When C on O's site in monoclinic WO3 (P21/c) (site 4e at 0.22 0.04 0.51) is calculated with HSE06 (remark: further charges may be stable), the (4+/3+) transition level below the conduction band is 0.07 eV, the (3+/2+) triple donor level below the conduction band is 0.04 eV, the (2+/+) double donor level above the valence band is 2.89 eV, the (2+/+) double donor level below the conduction band is 0.02 eV, the (+/0) donor level above the valence band is 2.90 eV and the (+/0) donor level below the conduction band is 0.00 eV.

When Al₂IrCo (P4/mmm, No. 123) (2:2 superlattice) is calculated with HSE06, the electronic DOS in a window of about ±0.4 eV centered on the Fermi energy is 0.191 states/eV per atom, the spin polarization near E_F is 24.09 % and the maximum spin magnetic moment on a single atom is 0.856 Bohr magnetons.